DFT results

| compound | space group | case | functional | remark | defect formation enthalpy with the Fermi energy at midgap [eV] |
|---|---|---|---|---|---|
| CaGa2Se4 | Fddd | Ca on Ga's site, site 32h at 0.08 0.3 0.25, in the growth that favours it most | r²SCAN with HSE06 band edges | further charges may be stable | 1.24 |
| orthorhombic YWB4 | Pbam | point defect V_W, at the chemical potential limit most favorable to the defect | r²SCAN with HSE06 band edges | further charges may be stable | 3.43 |
| Rb3Pr3P4S16 | P-1 | interstitial H, in the growth that favours it most | r²SCAN+rVV10 with HSE06 band edges | - | 1.41 |
| triclinic Cd2B2O5 | P-1 | point defect Er_Cd, Wyckoff 2i, x = 0.25, y = 0.78, z = 0.63, growth conditions giving the defect its lowest formation energy | r²SCAN with HSE06 band edges | - | -0.56 |
| orthorhombic Ga3Al2P3S3 | Pmm2 | point defect Si_Ga, under growth conditions most conducive to the defect, on the 1a site at (0, 0, 0) | r²SCAN with HSE06 band edges | further charges may be stable | 0.30 |
| tetragonal Cu2HgSnS4 | I-42m | point defect La_Hg, at the chemical potential limit most favorable to the defect | r²SCAN with HSE06 band edges | - | 1.40 |
| tetragonal ZnGa2GeN4 | I-42m | point defect Li_Zn, in equilibrium with the competing phases the host would decompose into | r²SCAN with HSE06 band edges | further charges may be stable | 1.26 |
| Ac3Si2S8I | C2/c | Zr on Ac's site, site 8f at 0.2 0.38 0.68, in the growth that favours it most | r²SCAN+rVV10 with HSE06 band edges | - | 1.67 |
| orthorhombic HgCd3Se4 | Pmn2_1 | point defect Se_i, at the chemical potential limit most favorable to the defect | r²SCAN+rVV10 with HSE06 band edges | - | 1.31 |
| monoclinic NaCaSiO3(OH) | P2_1 | point defect La_Ca, at the chemical potential limit most favorable to the defect | r²SCAN with HSE06 band edges | further charges may be stable | 0.99 |
| orthorhombic RbLiHfS3 | Cmcm | point defect Co_Hf, at the chemical potential limit most favorable to the defect | r²SCAN with HSE06 band edges | - | 1.53 |
| cotunnite-type CaH2 | Pnma | Na on Ca's site, in the growth that favours it most | r²SCAN with HSE06 band edges | - | 1.62 |